Calculated properties

compound & symmetry & case & theory & remark & calculated energy gap [eV] \\
\hline
La$_2$Au$_3$Al$_4$Ge & #115 & under uniaxial strain of -3% in the [100] direction, other dimensions fixed & HSE12+SOC & - & 0.00 \\
K$_2$Zn$_6$O$_7$ & #136 & - & r2SCANh & - & 2.30 \\
RbBaCl$_3$ & #161 & - & HSE06 & - & 6.51 \\
Nb2Si2CGe3 & Cmm2 & on the lattice of Pb2Si2CGe3 & LDA & - & 0.00 \\
Ga$_2$SeS & #8 & - & DSH & doubtful: the step to a band edge, which was taken from another method's bands, may not hold here & 2.20 \\
Ba$_2$Co$_3$Rh$_3$Pb$_4$ & #191 & 2/2 SL & HSE06 & - & 0.00 \\
K$_2$SnSi$_3$As$_6$ & #15 & - & HSE06 & - & 1.16 \\
Ta$_3$Fe$_3$BiSb$_2$ & #156 & - & PBEsol & - & 0.86 \\